DFT results

trigonal Sn2Ti3HfC2 (P3m1) / DFT (r2SCAN) / modulus of rigidity (G): 96.9 GPa / Young's modulus: 238 GPa / Poisson coefficient: 0.23 / volumetric mass density: 7.81 g cm⁻³ / bulk modulus of elasticity: 144 GPa / A^U: 0.01
rhombohedral AlNiLa2 (R3m) / DFT (r2SCAN) / modulus of rigidity (G): 22.2 GPa / Young's modulus: 53.5 GPa / Poisson coefficient: 0.21 / volumetric mass density: 6.16 g cm⁻³ / bulk modulus of elasticity: 23.5 GPa / A^U: 2.1
FeGe2 (C2/m) / DFT (r2SCAN) / modulus of rigidity (G): 21 GPa / Young's modulus: 57 GPa
rhombohedral Al4Pt2Fe (R-3m) / DFT (r2SCAN) / modulus of rigidity (G): 71.4 GPa / Young's modulus: 186 GPa / Poisson coefficient: 0.30 / volumetric mass density: 8.79 g cm⁻³ / bulk modulus of elasticity: 155 GPa / A^U: 0.08